{"formula": "zinc-blende ZnS", "xc": "PET-MAD-S 1.6 (machine-learned potential)", "cell volume V (Z = 4) [Å³]": 156.6}
{"formula": "Tl6SeBr2Cl2", "sg": "C2/m, no. 12", "xc": "r²SCAN+rVV10", "cell volume V (22 atoms) [Å³]": 706.0}
{"formula": "ReFePtNi", "sg": "Pmmm, no. 47", "xc": "SevenNet-l3i5 (machine-learned potential)", "remark": "not the ground state; doubtful: it relaxed to a cell whose proportions differ from the given one's by over 8%", "cell volume V (4 atoms) [Å³]": 52.14}
{"formula": "fluorite-type silicon(IV) oxide", "xc": "GGA-PBE", "cell volume V [Å³]": 96.26, "number of atoms in the cell": 12}
{"formula": "AuCuIn4", "sg": "I422, no. 97", "xc": "PET-OMat-S (machine-learned potential)", "cell volume V (Z = 2) [Å³]": 261.8}
{"formula": "anatase (titanium(IV) oxide)", "xc": "WC", "cell volume V [Å³]": 136.6, "number of atoms in the cell": 12}
{"formula": "TcAs4", "sg": "P-1, no. 2", "xc": "r2SCAN meta-GGA", "cell volume V [Å³]": 194.2, "number of formula units Z": 2}
{"formula": "Al35SiAs36", "sg": "P-3m1, no. 164", "xc": "r2SCAN meta-GGA", "cell volume V (72 atoms) [Å³]": 1300, "volume per atom [Å³]": 18.06}